Computed values

BaThSbS in P4/nmm, No. 129
functional: r²SCAN+rVV10
conventional cell volume: 255.4 Å³
number of atoms in the cell: 8

Ni4GeSi3 in Pm, No. 6
functional: PET-OMat-S (machine-learned potential)
conventional cell volume: 99.97 Å³
number of formula units Z: 1